Simulation summary

Compound & Symmetry & Functional & Remark & Cell volume V [Å³] & Number of atoms in the cell \\
\hline
Sr$_{2}$ZrMnO$_{6}$ & #123 & PBE & not the ground state & 128.1 & 10 \\
B$_{2}$NP & #156 & PBE & - & 35.41 & 4 \\